Computed values

| crystal | symmetry | functional | result |
|---|---|---|---|
| NbIn | I4/mmm, #139 | DFT (r2SCAN) | energy above the convex hull 61 meV/atom; cohesion energy 4.47 eV atom⁻¹; total density of states (TDOS) at E_F 0.74 per eV per atom; unenhanced Sommerfeld coefficient γ 3.48 mJ/(mol K²); volumetric mass density 8.09 g/cc |
| In₃SnBi₄ | C2/m, #12 | r2SCAN+rVV10 | energy above the convex hull 119 meV/atom; cohesion energy 2.61 eV atom⁻¹; total density of states (TDOS) at E_F 0.47 per eV per atom; unenhanced Sommerfeld coefficient γ 8.80 mJ/(mol K²); volumetric mass density 8.96 g/cc; energy of formation including the spin-orbit interaction 0.088 eV atom⁻¹ |